Formula  Symmetry  System  Theory  Remark  Result
Ni3Au  No. 221  -  DFT-LDA  -  softest optical mode frequency at q = 0 (negative if unstable) 144.7 cm-1
Au3NbTe4  P-43m  -  DFT (PBEsol)  -  softest optical mode frequency at q = 0 (negative if unstable) 37.76 cm-1; double refraction (ne − no) 0.000
La2PtCuP2  P-6m2  -  DFT (PBEsol)  -  softest optical mode frequency at q = 0 (negative if unstable) -106.7 cm-1
hexagonal diamond Si  P63/mmc  +1% uniaxial strain along [0001], other dimensions held  DFT-LDA  -  softest optical mode frequency at q = 0 (negative if unstable) 99.89 cm-1
Y2N3  No. 164  -  PET-OMat-S (machine-learned potential)  doubtful: it relaxed to a cell whose proportions differ from the given one's by over 8%  softest optical mode frequency at q = 0 (negative if unstable) 148.5 cm-1
rutile GeO2  P42/mnm  +1.8% shear strain between [001] and [100]  MACE-MPA-0 (machine-learned potential)  -  softest optical mode frequency at q = 0 (negative if unstable) 159.4 cm-1
AlHCl  No. 139  using the InHCl cell parameters  DFT (PBEsol)  -  softest optical mode frequency at q = 0 (negative if unstable) -28.47 cm-1; average high-frequency dielectric constant 4.402; static refractive index n(0) averaged over directions 2.098; double refraction (ne − no) -0.409
Ca4AsSeSCl  No. 119  under uniaxial strain of +1% in the [100] direction, other dimensions fixed  DFT (r2SCAN)  -  softest optical mode frequency at q = 0 (negative if unstable) 93.90 cm-1; average high-frequency dielectric constant 5.227; static refractive index n(0) averaged over directions 2.286
C10H4F3NO2S  P21/c  at 4 GPa  HSE06+D3(BJ)  -  softest optical mode frequency at q = 0 (negative if unstable) 22.95 cm-1
CuRhHfSi2  No. 119  -  MACE-MPA-0 (machine-learned potential)  -  softest optical mode frequency at q = 0 (negative if unstable) 87.33 cm-1
CsRb4H5  No. 166  -  optB88-vdW  -  softest optical mode frequency at q = 0 (negative if unstable) 27.40 cm-1
Pt2AuCu  P4/mmm  on the lattice of Ni2AuCu  PET-OMat-S (machine-learned potential)  -  softest optical mode frequency at q = 0 (negative if unstable) 140.8 cm-1
HgNaSbSe4  No. 82  using the NaHgSbS4 cell parameters  MACE-MPA-0 (machine-learned potential)  -  softest optical mode frequency at q = 0 (negative if unstable) 31.67 cm-1
RbBrF2  No. 166  -  DFT (PBEsol)  -  softest optical mode frequency at q = 0 (negative if unstable) 64.68 cm-1
Sn2Si3Ge5  No. 160  [0001], [1-100] shear strain component = +2.25%  DFT (PBEsol)  -  softest optical mode frequency at q = 0 (negative if unstable) 35.83 cm-1
D019 SnNi3  -  ε_biax = +0.8% in the (10-10) plane  DFT (r2SCAN)  -  softest optical mode frequency at q = 0 (negative if unstable) 101.7 cm-1